DFT results

At the SevenNet-l3i5 (machine-learned potential) level, rhombohedral BaOsF6 (space group #166) shows a unit cell volume (hexagonal axes, Z = 3) of 376.4 Å³.
According to r2SCAN+SOC, cubic VTaNbIr (space group #216) has a unit cell volume (Z = 4) of 249.0 Å³.
According to DFT-r2SCAN, triclinic MgCdPbSiPAs3 (space group #1) has a unit cell volume (Z = 1) of 206.5 Å³.
At the DFT-r2SCAN level, hexagonal FeAu5 (space group #189) shows a unit cell volume (Z = 1) of 101.2 Å³.
According to SevenNet-0 (machine-learned potential), monoclinic Li2BaSrP2 (space group #12) has a unit cell volume of 287.5 Å³ and a number of formula units Z of 2.
According to r2SCAN+SOC, orthorhombic Hf3Nb3Pd2 (space group #71) has a unit cell volume of 296.9 Å³, a number of atoms in the cell of 16 and a volume per atom of 18.55 Å³.
According to DFT-r2SCAN, trigonal ZnGeTeO6 (space group #149) has a unit cell volume of 97.02 Å³ and a number of formula units Z of 1.
At the PBEsol+SOC level, cubic magnesium telluride (space group #225) shows a unit cell volume (8 atoms) of 206.1 Å³.
At the r2SCAN+rVV10 level, monoclinic Y2P4O13 (space group #15) shows a unit cell volume of 969.8 Å³, a number of formula units Z of 4 and a volume per atom of 12.76 Å³.
At the DFT-PBE level, hexagonal MoNbN2 (space group #187) shows a unit cell volume (4 atoms) of 42.19 Å³.
According to PET-OMat-S (machine-learned potential), trigonal Y3PSe2 (space group #164) has a unit cell volume of 141.7 Å³ and a number of atoms in the cell of 6.
According to DFT-PBE, CdHgTe2 (space group P3m1) has a unit cell volume of 145.4 Å³ and a number of atoms in the cell of 4.
According to DFT-r2SCAN, monoclinic CsKLi2O2 (space group #8) has a unit cell volume (12 atoms) of 215.9 Å³.
At the DFT-PBEsol level, In2AlNSb2 (space group I-4m2) shows a unit cell volume (12 atoms) of 304.9 Å³.
According to r2SCAN+rVV10, trigonal Ti5Se4S2Cl8 (space group #143) has a unit cell volume (Z = 1) of 499.1 Å³.
At the DFT-r2SCAN level, monoclinic La2AgSBr5 (space group #6) shows a unit cell volume of 247.6 Å³ and a number of formula units Z of 1.
According to r2SCAN+rVV10, PrInTe2 (space group R-3m) has a unit cell volume (hexagonal axes) of 423.8 Å³ and a number of formula units Z of 3.
According to DFT-r2SCAN, In3As2Sb (space group Cm) has a unit cell volume of 368.7 Å³, a number of atoms in the cell of 12 and a volume per atom of 30.72 Å³.
According to DFT-PBEsol, trigonal Pb3Hg3S4Te2 (space group #156) has a unit cell volume of 398.1 Å³, a number of formula units Z of 1 and a volume per atom of 33.17 Å³.
At the PET-OMat-S (machine-learned potential) level, rhombohedral Ba2NiCd (space group #160) shows a unit cell volume (hexagonal axes, 12 atoms) of 474.6 Å³ and a volume per atom of 39.55 Å³.
According to DFT-PBEsol, monoclinic YLu3C2F4 (space group #8) (remark: doubtful: two programs disagree under PBEsol) has a unit cell volume of 325.8 Å³ and a number of formula units Z of 2.
At the LAK level, tetragonal GaAl4As4Sb (space group #119) shows a unit cell volume of 499.6 Å³ and a number of formula units Z of 2.
At the DFT-r2SCAN level, orthorhombic Pb2MgSe3 (space group #71) shows a unit cell volume of 319.4 Å³ and a number of atoms in the cell of 12.
At the DFT-PBEsol level, YLuBi2 (space group P4/mmm) shows a unit cell volume (4 atoms) of 118.5 Å³ and a volume per atom of 29.61 Å³.